LiGe₃P₃ (I4/m, tetragonal); r2SCAN+rVV10; total spin moment 0.00 μB per formula unit
YMn₄Ni₃O₁₂ (Im-3, cubic); r²SCAN; net magnetisation 7.0 μB per formula unit